Computed values

HSE gives Ag1 Ni2 Pb1 in P4/mmm a calculated bandgap energy of 0.00 eV.
r²SCAN gives a dilute Bi solute in Co2N in Pnnm an enthalpy of solution of Bi of 4.37 eV, a Bi dissolution enthalpy under solute-saturated conditions of 4.37 eV and a Bi solute misfit volume ΔV of 18.8 Å^3.
a fit to the RPA's screening (on r²SCAN's bands) gives Ge2 Ir2 Os1 Ti2 in R3m a range-separation parameter of 1.49 Å⁻¹.
N12 predicts that Cd1 Mg1 S2 in R-3m has a calculated minimum direct band gap of 1.685 eV.
r²SCAN gives Ge8 Yb3 in P-1 a reflection dip wavelength λ<sub>dip</sub> of 740 nm and a reflectivity at the dip of 48 %.
r²SCAN with HSE06 band edges gives a Ge-for-P substitution in Ag2 P3 in C2/m (4i site at (0.32, 0, 0.03), under the growth conditions most favorable for the defect) a charge-state 0 formation energy (E<sub>F</sub> at the VB maximum) of 1.14 eV and a charge-state -1 formation energy (E<sub>F</sub> at the VB maximum) of 1.17 eV.
HSE06+D3 predicts that a 2D slab of Sc1 Se2 in P-1 (thickness 1 layer) has an energy of cleavage of 0.29 J m⁻².
r²SCAN+rVV10 with HSE06 band edges gives LaH<sub>2</sub>(111) [Fm-3m]/KTbS<sub>2</sub>(0001) [R-3m] (remark: this method failed a lab check: a barrier's change between two metals on one substrate; 4f levels left out) an n-type barrier height of 1.56 eV and a p-type barrier height of 1.58 eV.
HSE gives a Nb-for-Sn substitution next to a Sn vacancy in rutile stannic oxide (remark: Nb_Sn–v_Sn can rearrange into a lower defect; v_Sn(-4) may not be converged; v_Sn can rearrange into a lower defect) a binding energy E<sub>b</sub> (Fermi level at the conduction band minimum, isolated defects minus complex) of 3.20 eV.
r²SCAN predicts that NiWSe4 in P2/c has a cell volume per atom of 19.2 Å^3/atom.
HSE predicts that a Mn-for-Ga substitution next to a S-for-N substitution in wurtzite gallium(III) nitride has a total spin moment for q = +2 of 3 Bohr magnetons, a total spin moment for q = +1 of 4 Bohr magnetons and a total spin moment for q = 0 of 5 Bohr magnetons.
LDA predicts that NbPt3 in I4/mmm (+2.4% biaxial strain in the (001) plane, other dimensions held) (remark: doubtful: the average over energy may be far from the value at the Fermi level itself, and can even change the other way) has a density of states within about 0.2 eV of the Fermi energy of 0.534 states/eV per atom.
r²SCAN gives Ag6 Au1 Mg1 in P4/mmm a CIE 1976 lightness of 96, a redness (a*) of -4, a CIELAB b* (+ yellow, − blue) of 16 and a CIELAB chroma C* of 17.
r²SCAN+U predicts that a random solid solution of GdFe<sub>0.75</sub>Ti<sub>0.25</sub>O<sub>3</sub> in Pnma has a ΔE<sub>f</sub> of -3.03 eV per atom.
HSE predicts that Ba4AgAuO in Cmcm has a calculated bandgap energy of 0.00 eV.
r²SCAN+rVV10 predicts that C<sub>24</sub>H<sub>30</sub>Cl<sub>2</sub>N<sub>2</sub>O<sub>6</sub> in P-1 has a hull distance of 162 meV per atom, a cohesive energy per atom of 4.76 eV per atom and a crystallographic density D<sub>x</sub> of 1.44 g/cm³.
LDA gives Ge1 N1 S3 in R-3 a calculated bandgap energy of 0.00 eV.
HSE06 with spin–orbit coupling gives hole-type charge carriers in Ca1 Mg1 P2 Se6 in R3 a S (300 K, doping 1e+18 cm⁻³) of 660 μV K⁻¹, a S (300 K, doping 1e+19 cm⁻³) of 462 μV K⁻¹, a S (300 K, doping 1e+20 cm⁻³) of 266 μV K⁻¹ and a S (300 K, doping 1e+21 cm⁻³) of 85 μV K⁻¹.
MACE-MPA-0 (machine-learned potential) predicts that In2 O5 Zn2 in R3m (remark: without LO-TO splitting) has a highest Γ-point phonon frequency of 640 1/cm.
r²SCAN predicts that Ag1 Al1 Se2 Si1 Te2 in C2 has a crystallographic density D<sub>x</sub> of 4.872 g/cm³, a mean nearest-neighbour (NN) spacing of 2.444 Å, a cell parameter a of 8.451 Å, a b-axis length of 10.74 Å, a cell length c of 5.928 Å and a lattice angle β of the conventional cell of 133.1 degrees.
r²SCAN+rVV10 predicts that Ir3 La8 S1 Te4 in R-3m has a La 5d PDOS per atom integrated over occupied states of 2.0, an occupied La 5d band center relative to the Fermi level of -2.87 eV, a La 4f PDOS per atom integrated over occupied states of 0.2, an occupied La 4f band center relative to the Fermi level of -2.34 eV, an Ir 5d PDOS per atom integrated over occupied states of 8.1 and an occupied Ir 5d band center relative to the Fermi level of -2.61 eV.
r²SCAN gives Au3 Cu1 Ga4 Y2 in P-4m2 a density of states at the Fermi level with spin-orbit coupling of 0.41 per eV per atom.
r²SCAN predicts that Cr1 Cu1 Hf1 S4 in Cm has an electron density-of-states effective mass of 1.4 m_e, a N<sub>c</sub> at 300 K of 4.3e+19 cm⁻³, a ΔE to next CB (same spin) of 0.16 eV, a hole mass of 1.3 m_e, a hole DOS effective mass of 1.5 m_e and a N<sub>V</sub> (300 K) of 4.8e+19 cm⁻³.
HSE gives Ba1 Cu1 S2 Sc1 Te1 in Cmcm a calculated smallest valence-to-conduction band separation at the same k-point of 1.06 eV, a calculated energy gap including spin-orbit interaction of 0.90 eV and a calculated min. direct gap (incl. SOC) of 0.98 eV.
r²SCAN+rVV10 gives C<sub>2</sub>H<sub>6</sub>ClCuN<sub>7</sub> in P2<sub>1</sub>/c an average QTAIM atomic volume of Cu of 9.9 Å^3, an average QTAIM atomic volume of C of 8.2 Å^3, an average QTAIM atomic volume of N of 13.3 Å^3, an average QTAIM atomic volume of H of 5.0 Å^3 and an average QTAIM atomic volume of Cl of 26.5 Å^3.
r²SCAN gives Hf3Ti2Ge3 in P63/mcm a Ge 4p PDOS per atom integrated over occupied states of 3.1 and an occupied Ge 4p band center relative to the Fermi level of -3.26 eV.
r²SCAN predicts that Pd5 Ta1 Zn4 in P4/mmm has a B<sub>0</sub> of 172 GPa.
r²SCAN predicts that B1 Mo3 in Cmcm has an EPC constant λ of 0.86, a partial λ of the lowest three phonon branches relative to λ<sub>tot</sub> of 31 %, a T<sub>c</sub> of 9.5 K, an anisotropic T<sub>c</sub> of 9.8 K, a T<sub>c</sub>^McMillan of 9.9 K and an Allen–Dynes T<sub>c</sub> of 10 K.
r²SCAN gives Fe6 O12 W1 in R-3 a maximum local magnetic moment of 3.80 Bohr magnetons, a saturation magnetisation μ_0M_s of 0.00 T and a FM stabilisation energy against the most favourable competing order of -187 meV per magnetic atom.
GGA-PBEsol predicts that Pb2 S1 Se2 Zn1 in Imm2 has a frequency of the lowest Γ-point optical mode (negative values denote imaginary frequencies) of 33.67 1/cm.
r²SCAN predicts that Mo5 N3 Zr3 in P4/mmm has a ΔE<sub>f</sub> of -1.05 eV per atom.
r²SCAN+rVV10 gives K2PdAs2 in Cmcm a B<sub>0</sub> of 26 GPa.